{"formula": "AuCaCuLa", "sg": "Amm2, orthorhombic", "xc": "SevenNet-0 (machine-learned potential)", "unit cell volume [Å³]": 206.3, "number of formula units Z": 2}
{"formula": "CuNiHfO4", "sg": "P-1", "xc": "r2SCAN+U", "unit cell volume [Å³]": 686.1, "number of formula units Z": 9}
{"formula": "B₆Ga₂N₅P₃", "sg": "P3m1, trigonal", "xc": "PBEsol", "unit cell volume [Å³]": 150.9, "number of formula units Z": 1}
{"formula": "BTe", "sg": "Fmm2", "xc": "HSE06+D3", "unit cell volume [Å³]": 333.1, "number of formula units Z": 8}
{"formula": "HfO₆Sr₂Zr", "sg": "P4/mmm, tetragonal", "xc": "LDA", "unit cell volume [Å³]": 135.9, "number of atoms in the cell": 10}
{"formula": "CKNS", "sg": "Pbcm, orthorhombic", "xc": "PBEsol", "unit cell volume [Å³]": 328.2, "number of atoms in the cell": 16}
{"formula": "AuI₃La₄O₄", "sg": "Amm2, orthorhombic", "xc": "rev-vdW-DF2", "unit cell volume [Å³]": 579.8, "number of formula units Z": 2, "volume per atom [Å³]": 24.16}
{"formula": "La₂SSb", "sg": "C2/m, monoclinic", "xc": "HSE06", "unit cell volume [Å³]": 243.0, "number of formula units Z": 2, "volume per atom [Å³]": 30.37}
{"formula": "TiGe2O6", "sg": "C222", "xc": "rigid-ion Morse (force field)", "unit cell volume (18 atoms) [Å³]": 319.9, "volume per atom [Å³]": 17.77}
{"formula": "AgF₄La", "sg": "P4/mmm, tetragonal", "xc": "HSE06", "unit cell volume (6 atoms) [Å³]": 97.99}
{"formula": "CsInSe₂", "sg": "C2/c, monoclinic", "xc": "r2SCAN+rVV10", "unit cell volume [Å³]": 2254, "number of atoms in the cell": 64}
{"formula": "HfSi₄TiZr₂", "sg": "Pm, monoclinic", "xc": "PBEsol", "unit cell volume [Å³]": 132.1, "number of formula units Z": 1}